DFT results

formula; space group; case; theory; result
Sn2Mg2NaK3; Pm; -; r²SCAN; "density of states effective mass for electrons 0.58 m0; conduction-band effective DOS at 300 K 1.1e+19 cm⁻³; gap to the next-higher conduction band 0.17 eV; effective mass of a hole (m*h) 0.83 m0; hole density-of-states effective mass 1.1 m0; Nv at 300 K 2.9e+19 cm⁻³"
CoSr2F6; P21/c; -; r²SCAN+U; "stiffness coefficient c44 31.7 GPa; stiffness coefficient c55 23.3 GPa; stiffness coefficient c66 33.2 GPa; stiffness coefficient c15 1.6 GPa; stiffness coefficient c25 -0.9 GPa; stiffness coefficient c35 9.0 GPa"
Rb2AsOF5; I4mm; (110) in-plane biaxial strain of -0.5%; r²SCAN; "unit cell dimension a 5.905 Å; c-axis lattice parameter 8.947 Å; ρ_calc 3.800 g/cm3; avg. NN distance rNN 2.036 Å; shortest center-to-vertex distance in the Rb coordination polyhedron 2.989 Å; longest center-to-vertex distance in the Rb coordination polyhedron 3.150 Å"
Pt2Rh3Mo4; C2/m; -; r²SCAN; "ε″ (interband, 0.5 eV) 138; ε″ (interband, 0.75 eV) 93; ε″ (interband, 1 eV) 66; ε″ (interband, 1.25 eV) 54; ε″ (interband, 1.5 eV) 48; ε″ (interband, 2 eV) 38"
Au2PtBa6O; P21/c; -; r²SCAN; "electric field gradient (EFG) Vzz at oxygen nuclei 1.15 ×10²¹ V/m²; ηQ(O) 0.46; size of the O NMR quadrupolar coupling CQ 0.712 MHz; highest nuclear quadrupole resonance frequency of oxygen 0.206 MHz"
BiZnSr2Sb; Cmc21; for T = 600 K; r²SCAN+rVV10; "frequency below which phonons contribute 50% of κL in 100 nm grains 31 1/cm; frequency below which phonons contribute 90% of κL in 100 nm grains 103 1/cm"
CeAgNa2Cl8; P-1; -; r²SCAN+rVV10; "hole effective mass along the c axis 6.7 m0; effective hole mass 3° away from the [1−10] direction 18 m0"
AgCu6VMo5O24; P1; -; r²SCAN; "density of states effective mass for electrons 16 m0; conduction-band effective DOS at 300 K 1.6e+21 cm⁻³; CB1–CB2 separation within the CBM spin channel 0.02 eV; separation between the spin-up and spin-down conduction band minima 0.01 eV; effective mass of a hole (m*h) 39 m0; hole density-of-states effective mass 12 m0"